Simulation summary

compound; symmetry; theory; result
FeGeAsO; Pmc21; r²SCAN; "formation energy relative to the convex hull 336 meV/atom; cohesive energy of the solid 3.99 eV/atom; N(EF) 0.04 per eV per atom; band-structure Sommerfeld coefficient γ_band 0.40 mJ/(mol K²); ρ_calc 5.10 g/cc"
TaZrGe2Sb2; P4mm; r²SCAN; "formation energy relative to the convex hull 15 meV/atom; cohesive energy of the solid 4.85 eV/atom; N(EF) 0.27 per eV per atom; band-structure Sommerfeld coefficient γ_band 3.84 mJ/(mol K²); ρ_calc 9.12 g/cc; ΔHf (incl. SOC) -0.434 eV/atom"
CaPdZn2; Pnma; r²SCAN; "formation energy relative to the convex hull 10 meV/atom; cohesive energy of the solid 2.81 eV/atom; N(EF) 0.46 per eV per atom; band-structure Sommerfeld coefficient γ_band 4.28 mJ/(mol K²); ρ_calc 6.05 g/cc"
Rh5Mg2GeSi2; P4/mbm; r²SCAN; "formation energy relative to the convex hull 20 meV/atom; cohesive energy of the solid 5.12 eV/atom; N(EF) 0.25 per eV per atom; band-structure Sommerfeld coefficient γ_band 5.9 mJ/(mol K²); ρ_calc 7.89 g/cc"
Ti4Ir5Cu; P4/mmm; r²SCAN; "formation energy relative to the convex hull 61 meV/atom; cohesive energy of the solid 6.61 eV/atom; N(EF) 0.69 per eV per atom; band-structure Sommerfeld coefficient γ_band 16.2 mJ/(mol K²); ρ_calc 13.92 g/cc; ΔHf (incl. SOC) -0.774 eV/atom"
Sr2PtRuO6; C2/m; r²SCAN; "lattice vibrational entropy at 50 K 18 J/(mol K); lattice vibrational entropy at 100 K 63 J/(mol K); lattice vibrational entropy at 200 K 153 J/(mol K); lattice vibrational entropy at 298 K 226 J/(mol K); lattice vibrational entropy at 600 K 379 J/(mol K); lattice vibrational entropy at 1000 K 501 J/(mol K)"
NiPd2; I4/mmm; PBEsol+DMFT; γ 32.46 mJ/(mol K²)
Hf2ZrNi4Ge2Si2; Immm; r²SCAN; "formation energy relative to the convex hull 0.0 meV/atom; cohesive energy of the solid 5.76 eV/atom; N(EF) 0.18 per eV per atom; band-structure Sommerfeld coefficient γ_band 4.6 mJ/(mol K²); ρ_calc 9.33 g/cc; ΔHf (incl. SOC) -0.841 eV/atom"